According to r2SCAN+U, CrPtLiO4 (space group #91) has a bulk modulus K of 128 GPa.

According to DFT (r2SCAN), 193Ir Mössbauer spectroscopy of PtIrZrMg (space group #119) has an Ir isomer shift relative to Ir metal of 0.73 mm/s.

According to r2SCAN+rVV10, MgKCsCl4 (space group #11) has a formation energy of -2.28 eV atom⁻¹.

At the DFT (r2SCAN) level, TaBa2O5 (space group #62) shows a bulk modulus K of 83 GPa.

According to r2SCAN+rVV10, Sn2SiO4 (space group C2) has a calculated density of 4.93 g/cm3, an energy relative to competing phases of 119 meV atom⁻¹ and a cohesive energy E_c of 5.33 eV atom⁻¹.

At the DFT (r2SCAN) level, Mn2Ti Laves phase shows a first moment of the normalized titanium partial phonon density of states of 209 1/cm and a first moment of the normalized manganese partial phonon density of states of 213 1/cm.

According to r2SCAN+U, Mn2Ni6PbTe3O18 (space group #176) has a total magnetic moment per atom of 0.00 μ_B/atom.

According to DFT (r2SCAN), Ga3ZnAg4Sr2 (space group #115) has a ratio of absorption cross-section to particle volume for a small sphere suspended in water at wavelengths of 400 to 700 nm of 29 μm²/μm³ and a ratio of absorption cross-section to particle volume for a small sphere suspended in water at wavelengths of 700 to 1350 nm of 3.8 μm²/μm³.

At the DFT (r2SCAN) level, InHf (space group #123) shows an unscreened Drude plasma frequency ħω_p of 5.42 eV, an unscreened plasma energy (minimum over polarisation directions) of 4.44 eV, an energy of the lowest-lying plasmon of 14.17 eV, a solar absorptance α_s (opaque) of 46 %, a visible light transmittance of a 10 nm film of 26 % and a hyperbolic window width of 0.00 eV.

According to r2SCAN+rVV10, a hexagonal C(0001)/orthorhombic LaBO3(100) junction (remark: this method failed a lab check: work of separation) has a work of separation of 0.354 J/m2.

According to DFT (r2SCAN), 121Sb Mössbauer spectroscopy of Ni2Zr5Sb (space group #140) has a Sb isomer shift relative to InSb of 2.27 mm/s, a Sb quadrupole coupling constant of -1.28 mm/s, a V_zz(Sb) of 2.91 ×10²¹ V/m² and an EFG asymmetry (Sb) of 0.00.

According to r2SCAN+rVV10, P63/mmc LaSeF(10-10) on P4/nmm SnO(001) has a work of separation of 0.276 J/m2, a shortest distance across the interface of 3.08 Å and an interfacial dipole energy of 0.0916 eV.

According to r2SCAN+rVV10, YAgK2Cl6 (space group #14) has a shortest Y–Cl bond length of 2.63 Å, a shortest Ag–Cl bond length of 2.69 Å and a shortest K–Cl bond length of 3.10 Å.

According to DFT (r2SCAN), Eu2CN2Br2 (space group #12) has an effective mass of electrons of 1.30 m_0.

At the r2SCAN-L level, Pb_Sn in SnAlGa5 (space group #123) (1 in 4) shows a density of states N(E) averaged over approximately E_F ± 0.4 eV of 0.386 states/eV per atom.

At the r2SCAN and r2SCAN+rVV10 level, CuAlCOCl4 (space group P-1) shows a frequency of the highest polar LO mode of 2177 1/cm.

According to SevenNet-0 (machine-learned potential), Cd2La3In (space group P4/mmm) has a volume per atom of 30.8 Å³ per atom.

According to DFT (r2SCAN), PtSiS (space group #29) (at 300 K) has a κ_lat (a axis) of 38 W/(m K), a κ_lat (b axis) of 26 W/(m K) and a κ_L along c of 41 W/(m K).

At the DFT (r2SCAN) level, Na2GaAs2 (space group C2/m) shows a Fermi-level DOS projected onto Ga 4s orbitals (per eV per Ga atom) of 0.097, a Fermi-level DOS projected onto Ga 4p orbitals (per eV per Ga atom) of 0.093, a Fermi-level DOS projected onto As 4s orbitals (per eV per As atom) of 0.017 and a Fermi-level DOS projected onto As 4p orbitals (per eV per As atom) of 0.27.

According to SOGGA, Ir8Ni (space group Immm) has a density of states N(E) averaged over approximately E_F ± 0.4 eV of 1.114 states/eV per atom.

At the hybrid DFT (HSE06) level, In_Ga in melt-quenched amorphous InGaZnO4 (remark: this method failed its lab check; a learned potential made the glass; only 2 of 6 sites gave a value) shows a CTL standard deviation across sites, (0/-2), relative to E_VBM of 0.02 eV.

At the r2SCANh level, LiZnTaO4 (space group Imma) (remark: without LO-TO splitting) shows a top zone-centre optical mode of 790 1/cm.

According to DFT (r2SCAN), Ti3NiPd3As4 (space group Pm) has a formation energy of -0.74 eV atom⁻¹.

According to r2SCAN+U shifted to the HSE06 gap, TiPdNi2O6 (space group #146) has a computed onset–gap separation (E_onset − E_gap) of 0.18 eV, a direct absorption onset at α = 10 μm⁻¹ of 2.55 eV, a direct contribution to the absorption coefficient at 589 nm of 0.00 per μm and a η_max of an ideal 0.5 μm thick solar cell (direct transitions only) of 14.7 %.